BaNiNpO6 [C2] by r2SCAN+U => vibrational Helmholtz free energy at 50 K 58 meV per atom, vibrational Helmholtz free energy at 100 K 55 meV per atom, vibrational Helmholtz free energy at 200 K 43 meV per atom, vibrational Helmholtz free energy at 298 K 22 meV per atom, vibrational Helmholtz free energy at 600 K -78 meV per atom, vibrational Helmholtz free energy at 1000 K -268 meV per atom
Ni4Ti2ZrP4 [Pm] by DFT-r2SCAN => Vzz(Zr) 5.52 ×10²¹ V/m², asymmetry parameter of the electric field gradient at Zr 0.88, magnitude of CQ(Zr) 23.5 MHz, maximum zirconium nuclear quadrupole resonance (NQR) frequency 6.34 MHz
NbAs2(20-1) on BiInO3(100) by r2SCAN+rVV10 => smallest cross-interface atomic separation 1.80 angstrom, interface dipole Δ 0.36 eV
SnPt2S6 [C2/m], Cl at the S position, Wyckoff position 4i (0.33, 0, 0.9) by r2SCAN+rVV10 with HSE06 band edges (remark: further charges may be stable) => ZPL energy for hole capture by the 0 charge state 1.30 eV, lattice reorganization energy λ (h⁺ capture, initial q = 0) 0.54 eV, average phonon energy ⟨ħω⟩ for hole trapping at a defect of charge 0 26 meV, lower bound on the HR factor for hole capture at charge 0 20.4, classical hole capture barrier (q = 0) 0.28 eV, photoluminescence peak energy for radiative recombination of a valence-band hole with the defect in charge state 0 0.77 eV